First-principles data

With HSE06, we obtain for AgSbS3 (C2/m) a calculated bandgap of 0.00 eV.
Calculations on half-Heusler YPdSb ((001) biaxial strain, ε = -3.6%) with B3LYP yield a calculated bandgap of 0.78 eV.
Calculations on Na2ScInCl6 (R3) (38% unlike-species pairs, R3 ordering) with HSE06 yield a calculated bandgap of 3.65 eV.
With r²SCAN+SOC, we obtain for NaIn3Sb2Te2 (P-4m2) a calculated bandgap of 0.29 eV.